Sr2PtH4 (#139) (+2% biaxial strain in the (001) plane) was studied in N12-SX, where its calculated electronic band gap equals 1.34 eV.

Interstitial O in ScTi2Al5 (I4/mmm) was studied in r2SCAN, where its E_b of one added O atom equals 3.37 eV, its volume occupied by a single inserted O atom equals 5.7 Å^3 and its change in total magnetization of the cell upon insertion of one O atom equals 1.45 Bohr magnetons.

Cs2Ni(NO3)4 (#2) was studied in r2SCAN+U and HSE06, where its static dielectric constant κ equals 4.9.

WAl5 (#155) (+1.2% uniaxial strain along [1-100]) was studied in SCAN, where its N(E) within ~0.2 eV of E_F equals 0.248 states/eV per atom.

Sr2ErRuO6 (P21/c) (at 300 K) was studied in r2SCAN, where its lattice thermal conductivity along the a axis within a single 100 nm grain equals 2.5 W/m·K, its κ_L along b in a single 100 nm grain equals 2.5 W/m·K and its c-axis κ_ph within one 100 nm crystallite equals 2.5 W/m·K.

Within HSE06, Bi4Ti3O12 (#9) is found to have a calculated electronic band gap of 3.79 eV. Measurements on Bi4Ti3O12 (phase not stated) find a band gap of 3.1 eV.

AgP10 (P-1) was studied in r2SCAN+rVV10, where its CB effective mass m_n* within the layers equals 0.78 m₀, its electron density-of-states effective mass equals 2.3 m₀, its N_c at 300 K equals 8.9e+19 cm^-3, its energy separation to the next conduction band equals 0.01 eV, its hole effective mass m_p* equals 1.5 m₀ and its in-plane hole mass equals 1.5 m₀.

Within r2SCAN+rVV10, La9Sb16Br3 (#176) is found to have a Bader partial charge averaged over La sites of 1.57 e, a Bader partial charge averaged over Sb sites of -0.75 e and a Bader partial charge averaged over Br sites of -0.70 e.

A dysprosium atom occupying a potassium lattice site (Dy(K)) in beta-KBH4 (in equilibrium with the phases into which the crystal would decompose) was studied in r2SCAN with HSE06 band edges, where its formation energy (charge +2, Fermi level at VBM) equals -5.59 eV, its formation energy (charge +1, Fermi level at VBM) equals -0.83 eV, its formation energy (charge 0, Fermi level at VBM) equals 5.14 eV, its formation energy (charge -1, Fermi level at VBM) equals 12.28 eV and its formation energy (charge -2, Fermi level at VBM) equals 20.26 eV.

Within r2SCAN+rVV10, Na2Al2Te3S (C2) is found to have an energy above the hull (EAH) of 17 meV/atom, a cohesive energy of the solid of 3.49 eV/atom, a density of 3.59 g/cc and a DFT+SOC formation energy of -0.940 eV/atom.

Ba4PtSi3 (Pmm2) was studied in r2SCAN, where its calculated electronic band gap equals 0.00 eV.

A carbon atom occupying a nitrogen lattice site (C(N)) in Ca3BN3 (#123) (site 2g at 0 0 0.33) was studied in r2SCAN with HSE06 band edges, where its (1-/0) defect level above the top of the valence band equals 0.05 eV and its (1-/0) defect level below the bottom of the conduction band equals 1.28 eV.